Simulation summary

Task: estimate the PBE0 result for triclinic Al7NiO48W12 (P1) (remark: the magnetic order is undecided).
Answer: magnetic moment 3.00 μB/formula unit

Task: estimate the r2SCAN+rVV10 result for hexagonal Nb3Te4 (P63/m).
Answer: total moment μ_tot 0.00 μB per formula unit

Task: estimate the r2SCAN+U result for BaW2O6 (C2/m) (remark: the magnetic order is undecided).
Answer: net moment per formula unit 2.00 μB

Task: estimate the MS1 result for Co4Ni4N (I4/mmm) (remark: another spin order may be lower).
Answer: total magnetic moment 9.07 μB per formula unit